Ba₄PdBi [C2/c, #15] was studied in r²SCAN, where its net magnetic moment μ equals 0.07 Bohr magnetons per atom. Within r²SCAN, Y₂Rh₃GaSi₄ [P-4m2, #115] is found to have a ħω_p (intraband, unscreened) of 4.58 eV, an unscreened plasma energy (minimum over polarisation directions) of 2.76 eV, a position of the lowest plasmon resonance of 17.74 eV, a −ε′/ε″ (633 nm) of 0.18, a solar absorptivity of the opaque material of 42 % and a T_vis of a 10 nm film of 36 %. Within PET-OMat-S (machine-learned potential), Co₅IrNi₃ [P31m, #157] is found to have a vt (polycrystal) of 3.022 km s⁻¹ and a Debye characteristic temperature from elastic data of 444.8 K. CaCu₂GeS₄ [I-42m, #121] was studied in r²SCAN, where its shear modulus equals 16.6 GPa, its Young modulus equals 45.8 GPa, its Poisson's coefficient ν equals 0.38, its mass density equals 3.74 g/cm³, its hydrostatic bulk modulus equals 57.3 GPa and its elastic anisotropy (universal index) equals 1.7. Ba2MgZrS5 [Cmc21] was studied in r2SCAN+rVV10, where its specific heat at constant volume at 298 K equals 0.376 kJ/(kg K). Within HSE06, Mg-site Li complexed with the Mg vacancy in magnesium oxide [Fm-3m, #225] (remark: shallow levels aren't counted) is found to have a lowest charge at which the defect is stable of -3 e. Within r2SCAN+rVV10, RaTl₂Po₂ [R-3m, #166] is found to have a ΔEf of -0.83 eV/atom. Ru₂Pd₈Ga [C2/m, #12] was studied in PET-OMat-S (machine-learned potential), where its G_VRH equals 58.77 GPa, its Young's modulus E in the Hill approximation equals 158.5 GPa, its Poisson's ratio (Hill) equals 0.349, its longitudinal wave velocity of the polycrystalline aggregate equals 4.717 km s⁻¹, its vt (polycrystal) equals 2.273 km s⁻¹ and its Debye characteristic temperature from elastic data equals 309.1 K. Within r²SCAN, Sr(OH)At [Pnma, #62] is found to have a zz component of the Sr electric-field-gradient tensor in its principal axis system of 7.96 ×10²¹ V/m², an EFG asymmetry parameter η at the Sr site of 0.81, a Sr quadrupolar coupling constant CQ (absolute value) of 58.7 MHz, a position of the highest-frequency peak in the strontium NQR spectrum of 9.25 MHz, a zz component of the O electric-field-gradient tensor in its principal axis system of 13.1 ×10²¹ V/m² and an EFG asymmetry parameter η at the O site of 0.01. Within r2SCAN+rVV10, H₅BNCl [Cmc2₁, #36] is found to have an electron occupation of the 3p subshell per chlorine atom of 5.4 and an occupied Cl 3p band center relative to the valence band maximum of -1.77 eV. Mn6InGaC2 [Fm-3m] (-1% uniaxial strain along [001]) was studied in r²SCAN, where its volume per atom equals 13.0 Å^3/atom. Within vdW-DF2, Al substituting for Sn in Mo3SnS6Se2 [P3m1] (1 in 4) (remark: doubtful: it includes the strain energy of another functional's geometry) is found to have a ΔE_sub of -2.84 eV. Within r2SCAN+rVV10, Rb₄Y₃NpS₈ [R-3m, #166] is found to have a ΔEf of -2.12 eV/atom. Li₆ZnO₄ [P4₂/nmc, #137] (at 300 K) was studied in r²SCAN, where its κL ∥ a (within one 100 nm grain) equals 4.2 W/(m·K), its b-axis lattice thermal conductivity of a single 100 nm grain equals 4.2 W/(m·K) and its lattice thermal conductivity κL of an individual 100 nm crystallite along the c axis equals 4.6 W/(m·K). C₁₇H₁₀AgF₅N₄O₂ [P-1, #2] was studied in r2SCAN+rVV10, where its minimum carbon–hydrogen bond distance d_min equals 1.08 Å, its minimum carbon–oxygen bond distance d_min equals 1.23 Å, its minimum carbon–nitrogen bond distance d_min equals 1.32 Å, its minimum carbon–fluorine bond distance d_min equals 1.33 Å, its smallest carbon–carbon separation d_min equals 1.38 Å and its minimum silver–nitrogen bond distance d_min equals 2.27 Å. W₁₃Mn₃ [Amm2, #38] was studied in r²SCAN, where its net spin magnetic moment including spin–orbit interaction equals 6.39 μB per formula unit. LaScPt₂Ga [I-4m2, #119] was studied in r²SCAN, where its perceptual lightness L* equals 74, its a* value equals -1, its b* equals 15 and its C*ab equals 15. Within r²SCAN, SrCaAg₃ [Cmcm, #63] is found to have a smallest silver–silver separation d_min of 2.73 Å, a minimum calcium–silver bond distance d_min of 3.11 Å and a minimum strontium–silver bond distance d_min of 3.39 Å. CaMnSiO₄ [Cmcm, #63] was studied in HSE06, where its calculated smallest direct band-gap energy Eg,dir equals 4.79 eV. Within HSE06, PdNiSn4 [P4/mmm] is found to have a lowest zone-center optical phonon frequency (negative if imaginary) of 72.67 1/cm. Within r²SCAN, SrRu₄Sn₆ [I-42m, #121] is found to have a density of states at the Fermi energy including spin-orbit interaction of 0.57 per eV per atom. Within r²SCAN, Ga₂SeS₂ [Imm2, #44] (at 300 K) is found to have a median speed of heat-carrying phonons along the lowest-κ direction of 1.7 km s⁻¹ and a τ_median of heat carriers along the axis of smallest κ of 46 ps. Within r2SCAN+rVV10, Na₃NdAc₂Te₆ [C2/m, #12] (remark: 4f levels left out) is found to have an energy above the hull (EAH) of 5 meV atom⁻¹, a mass density of 5.64 g/cm³ and a formation energy per atom including spin-orbit coupling of -1.602 eV/atom. Within r²SCAN, BaPdNpS₃ [P2₁/m, #11] is found to have a Ba 5d projected DOS at the Fermi level (states/eV per Ba atom) of 0.046, a Pd 4d projected DOS at the Fermi level (states/eV per Pd atom) of 0.26, a Np 6d projected DOS at the Fermi level (states/eV per Np atom) of 0.066, a Np 5f projected DOS at the Fermi level (states/eV per Np atom) of 1.34 and a S 3p projected DOS at the Fermi level (states/eV per S atom) of 0.13. Within HSE06, HgTlN₃O₆ [R3, #146] (remark: doubtful) is found to have a hole effective mass mh* harmonically averaged over directions of 1.341 m₀. Within r²SCAN, ScTiPd₄Al₂ [P4/mmm, #123] is found to have a real permittivity ε′ at 633 nm of -2.3 and a dielectric loss factor ε″ at 633 nm wavelength of 13. A (110) film of Ag₃Cu (about 8 Å thick ({100} on the underlying cubic axes), with Au for the outermost Ag) was studied in HSE06, where its calculated electronic band gap equals 0.00 eV. AgAlO₂(11-20) [P6₃/mmc] grown on AlN(10-10) [P6₃mc] was studied in r2SCAN+rVV10 with HSE06 band edges, where its valence-band offset (AgAlO₂ minus AlN) equals 0.12 eV and its conduction-band offset (AgAlO₂ minus AlN) equals -2.64 eV. Within HSE06, BaCo₂NbN₃ [P2₁/c, #14] is found to have a calculated electronic band gap of 0.95 eV. Within r²SCAN, BaMg₂N₂ [P-3m1, #164] is found to have a calculated minimum direct band gap of 1.634 eV. Within r2SCAN shifted to the HSE06 gap, La₃CuO₆ [P2/m, #10] is found to have a static refractive index n(0) of 2.19, an optical permittivity ε_opt of 4.81, a refractive index n (λ = 589 nm) of 2.33, a Δn(λ → ∞) of 0.297, a Δn at 589 nm of 0.432 and a photon energy at which the direct absorption coefficient reaches 1 μm⁻¹ of 2.64 eV. Within r2SCAN+rVV10, C₆H₁₆MgO₈ [P2₁/c, #14] is found to have a hydrostatic bulk modulus of 22.6 GPa.